Calculated properties

ZnB2C8N8 [P-3m1] by r2SCAN+rVV10 → heat of formation 0.21 eV atom⁻¹